rev-vdW-DF2 run on Zr4SSe6Te (P3m1) finished: unit cell volume (12 atoms) = 310.1 Å³
MACE-MPA-0 (machine-learned potential) run on tetragonal PbAl2ZrO6 (I-42m) finished: unit cell volume (Z = 2) = 215.5 Å³
r²SCAN+rVV10 run on monoclinic C10H18I2O4Sn (C2/c) finished: unit cell volume (140 atoms) = 1613 Å³
MACE-MPA-0 (machine-learned potential) run on orthorhombic Pb2BiNbO6 (Pmm2) finished: unit cell volume = 179.8 Å³, number of formula units Z = 1
LDA run on half-Heusler LiZnAs finished: unit cell volume = 194.5 Å³, number of atoms in the cell = 12
PET-OMat-S (machine-learned potential) run on rutile TiO2 (P42/mnm) finished: unit cell volume = 64.20 Å³, number of atoms in the cell = 6
PBE run on hexagonal Rh3Te (P63/mmc) finished: unit cell volume = 126.6 Å³, number of formula units Z = 2
r2SCAN run on orthorhombic Sc3TiAs4 (Cmmm) finished: unit cell volume (16 atoms) = 313.1 Å³, volume per atom = 19.57 Å³
r²SCAN+SOC run on tetragonal Mo2NbIr (P42/mmc) finished: unit cell volume (Z = 2) = 126.9 Å³, volume per atom = 15.87 Å³
r2SCAN run on orthorhombic HfNiRhPd (Pmmm) finished: unit cell volume (Z = 1) = 58.20 Å³
MS2 run on cubic HfCo2In (Fm-3m) finished: unit cell volume (Z = 4) = 235.3 Å³
PET-MAD-S 1.6 (machine-learned potential) run on orthorhombic Ti3B3N (Cmcm) finished: unit cell volume = 263.8 Å³, number of atoms in the cell = 28
r²SCAN+rVV10 run on orthorhombic GeRuS (Pmn21) finished: unit cell volume = 94.74 Å³, number of atoms in the cell = 6
r2SCAN run on monoclinic LiAuF4 (C2/c) finished: unit cell volume = 307.4 Å³, number of atoms in the cell = 24
r2SCAN run on LaMn2Si2 (I4/mmm) finished: unit cell volume = 185.2 Å³, number of formula units Z = 2, volume per atom = 18.52 Å³
revPBE run on cubic Zn2PdAl (F-43m) finished: unit cell volume (Z = 4) = 239.3 Å³
PW91 run on Li3Ga (Fm-3m) finished: unit cell volume (16 atoms) = 259.8 Å³, volume per atom = 16.24 Å³
r²SCAN+rVV10 run on C15H12ClFN2O5 (P-1) finished: unit cell volume = 697.0 Å³, number of atoms in the cell = 72
PBEsol run on MgZn2Se3 (Imm2) finished: unit cell volume (12 atoms) = 282.9 Å³, volume per atom = 23.58 Å³
AM05 run on orthorhombic RuPtCuAl (Pmmm) finished: unit cell volume = 52.47 Å³, number of atoms in the cell = 4
MACE-MPA-0 (machine-learned potential) run on tetragonal ordered Sn0.125Si0.375Ge0.5 (P-4m2) finished: unit cell volume = 186.6 Å³, number of atoms in the cell = 8
r2SCAN run on monoclinic Ca3Pd7P4 (C2/m) finished: unit cell volume (28 atoms) = 470.4 Å³
MACE-MPA-0 (machine-learned potential) run on KAlHf2O6 (Fm-3m) finished: unit cell volume (Z = 4) = 562.5 Å³
RPBE run on cubic V (Im-3m) finished: unit cell volume = 27.84 Å³, number of atoms in the cell = 2